When electrons as charge carriers in sodium hydrazinidoborane (NaBN2H6) (space group P21/c) is calculated with r2SCAN + spin-orbit coupling, the Seebeck coefficient at 900 K (doping 1e+18 per cm³) is -732 μV/K, the Seebeck coefficient at 900 K (doping 1e+19 per cm³) is -534 μV/K, the Seebeck coefficient at 900 K (doping 1e+20 per cm³) is -337 μV/K and the Seebeck coefficient at 900 K (doping 1e+21 per cm³) is -147 μV/K.

When Ca2CuAu (space group P21/m) is calculated with r2SCAN meta-GGA, the reflectance (450 nm) is 51 %, the reflectance (550 nm) is 56 %, the reflectance (633 nm) is 55 % and the reflectance (650 nm) is 56 %.

When Ti8Re (space group I4/mmm) is calculated with HSE06 hybrid DFT, the theoretical band gap is 0.00 eV.

When YPdPtAl (space group P-3m1) is calculated with r2SCAN meta-GGA, the colour CIELAB (L*) is 75, the colour CIELAB (a*) is 9, the colour CIELAB (b*) is 11 and the colour CIELAB (C*) is 14.

We ran r2SCAN+rVV10 on Cmc21 Si2N2O(100) on Ibam SiS2(100) and found that its shortest distance across is 1.64 Å.

We ran r2SCAN+U on Sr6BiFe(BO3)6 (space group R-3) and found that its energy above hull is 0.0 meV/atom, its density is 4.73 g/cm³ and its formation energy with spin-orbit coupling is -2.862 eV/atom.

When Sr3InO (space group P63/mmc) is calculated with r2SCAN+rVV10, the interband ε2 (3 eV) is 4.4 and the interband ε2 (5 eV) is 4.2.

We ran r2SCAN meta-GGA on ErPdIn (space group P-62m) and found that its electrons per atom (filled shells, In 5p) is 2.3 and its band centre from the Fermi level (filled shells, In 5p) is -2.45 eV.